Computed values

| Compound | Symmetry | Functional | Result |
|---|---|---|---|
| MgZn2Sb2 | P-3m1 | r2SCAN meta-GGA | conventional cell volume (5 atoms) 117.2 Å³ |
| spinel cadmium indium oxide | - | r2SCAN+rVV10 | conventional cell volume (Z = 8) 771.7 Å³ |
| K2Lu2MnO5 | R3m | r2SCAN meta-GGA | conventional cell volume (hexagonal axes, Z = 6) 889.8 Å³; volume per atom 14.83 Å³ |
| corundum-type dititanium trioxide | - | GFN1-xTB (tight binding) | conventional cell volume (hexagonal axes) 284.2 Å³; number of atoms in the cell 30 |
| RbSnBrF2 | P21/m | r2SCAN+rVV10 | conventional cell volume (10 atoms) 260.4 Å³; volume per atom 26.04 Å³ |
| strontium dibromide (SrBr2) | Pbca | r2SCAN meta-GGA | conventional cell volume (Z = 8) 815.5 Å³; volume per atom 33.98 Å³ |
| ScTiCo4Ga6 | Amm2 | vdW-DF-cx | conventional cell volume (Z = 2) 340.3 Å³ |
| EuGa2Se4 | Fddd | r2SCAN0 | conventional cell volume (224 atoms) 5961 Å³ |
| PtAuCuZn | Pmmm | rev-vdW-DF2 | conventional cell volume (Z = 1) 58.06 Å³ |
| Ni2MnAl | Fm-3m | r2SCAN meta-GGA | conventional cell volume (Z = 4) 191.7 Å³ |
| indium monobismuthide (InBi) | P4/nmm | DFT (PBEsol) | conventional cell volume 116.6 Å³; number of formula units Z 2 |
| LiAgTlAlS4 | I-4 | DFT (PBEsol) | conventional cell volume 351.0 Å³; number of formula units Z 2; volume per atom 21.94 Å³ |